Q: What does PBEsol give for a neutral Si-on-Ge antisite in La5GeSi2 [Fmmm] (32-atom cell, from the pure elements)?
A: The defect formation energy is 0.30 eV.

Q: What does r²SCAN give for PdNiMg2As2 [Ibam]?
A: The shear modulus is 39.5 GPa, the Young's modulus is 104 GPa, the Poisson ratio is 0.32, the density is 6.06 g/cm³, the hydrostatic bulk modulus is 93.2 GPa and the universal anisotropy index is 0.15.

Q: What does HSE06+SOC give for electron transport in NbBa2N3 [C2/c]?
A: The Seebeck coefficient at 300 K (doping 1e+18 per cm³) is -517 μV/K, the Seebeck coefficient at 300 K (doping 1e+19 per cm³) is -320 μV/K, the Seebeck coefficient at 300 K (doping 1e+20 per cm³) is -139 μV/K and the Seebeck coefficient at 300 K (doping 1e+21 per cm³) is -35 μV/K.

Q: What does r²SCAN give for PbSn3Nb2 [Fdd2]?
A: The theoretical band gap is 0.00 eV.

Q: What does r2SCAN+rVV10 give for a self-trapped hole in rhombohedral Bi2Se3 [R-3m] (remark: no self-trapped carrier was found)?
A: The trapping energy is 0.00 eV.

Task: estimate the HSE06+SOC result for the ZnxCd1−xTe (x = 0.75)/MgSe1−xTex (x = 0.3125) heterojunction, (001) orientation, at the in-plane lattice constant of GaSb.
Answer: electron barrier from the first layer into the second 0.020 eV, hole barrier from the first layer into the second 1.103 eV, theoretical first layer's gap 1.725 eV and theoretical second layer's gap 2.848 eV

Q: What does r2SCAN+rVV10 give for RaCN2 [I4/mcm]?
A: The energy of formation is -0.91 eV/atom.

Q: What does r2SCAN+rVV10 with HSE06 band edges give for a P vacancy defect (VP) in Ba2P2Se6 [P2_1/c]?
A: The zero phonon line (hole capture at charge -1) is 1.58 eV, the relaxation energy (hole capture at charge -1) is 0.70 eV, the emission peak if radiative (hole capture at charge -1) is 0.89 eV and the emission width at 300 K (hole capture at charge -1) is 0.45 eV.